{"compound": "GeSb2Te4", "space_group": "R3m, #160", "method": "r2SCAN+rVV10", "mean on-site force constant Φii of Ge [N/m]": 66, "mean on-site force constant Φii of Sb [N/m]": 70, "mean on-site force constant Φii of Te [N/m]": 69}
{"compound": "Rh4TiSr2As3", "space_group": "P-4m2, #115", "method": "DFT-r2SCAN", "reflectivity at 450 nm [%]": 46, "reflectivity at 550 nm [%]": 48, "reflectivity at 633 nm [%]": 48, "reflectivity at 650 nm [%]": 49}